Compound, Symmetry, Method, Work of adhesion to Mg(0001) by r2SCAN [J/m²], Wetting ratio with Mg(0001) by r2SCAN
Al5 La1 Pt2, #71, r2SCAN, 1.45, 1.184